Simulation summary

With r²SCAN+rVV10, we obtain for skippenite (Bi2Se2Te) a bulk modulus of 33 GPa.
Calculations on rhombohedral Ir3NiY2 [R-3m, No. 166] with r2SCAN yield a bulk modulus of 192 GPa.
With MACE-MPA-0 (machine-learned potential), we obtain for trigonal CNSi2Zr4 [P-3m1, No. 164] a bulk modulus of 149 GPa.
Calculations on SrLaNiH5 [P21/m] with r2SCAN yield a bulk modulus of 59 GPa.
Calculations on trigonal Cr2Ge [P-3m1, No. 164] with r2SCAN yield a bulk modulus of 93 GPa.
With r2SCAN, we obtain for hexagonal Ni3Pt2Y [P6/mmm, No. 191] a bulk modulus of 175 GPa.
Calculations on monoclinic AuFeO [Cm, No. 8] with r2SCAN yield a bulk modulus of 58 GPa.
Calculations on trigonal CrO6TeZn [P-31c, No. 163] with r2SCAN yield a bulk modulus of 145 GPa.
With r²SCAN+rVV10, we obtain for orthorhombic AuLaSe [Pnma, No. 62] a bulk modulus of 74 GPa.
Measurements on LaS (Fm-3m) find a bulk modulus of 89 GPa. Calculations on rock-salt LaS with r²SCAN+rVV10 yield a bulk modulus of 88 GPa.
With PET-OMat-S (machine-learned potential), we obtain for orthorhombic AgAu7CoSn3 [Imm2, No. 44] a bulk modulus of 94 GPa.
Calculations on tetragonal In3Rh4Ti [I4/mmm, No. 139] with r2SCAN yield a bulk modulus of 181 GPa.
With r2SCAN, we obtain for tetragonal CuGe4La2Mn3 [P-4m2, No. 115] a bulk modulus of 84 GPa.
Calculations on monoclinic AuRhTi [C2/c, No. 15] with PET-OMat-S (machine-learned potential) yield a bulk modulus of 172 GPa.
With r2SCAN, we obtain for trigonal IrRe7 [P-3m1, No. 164] a bulk modulus of 392 GPa.
Calculations on orthorhombic CrRuV [Amm2, No. 38] with r2SCAN yield a bulk modulus of 188 GPa.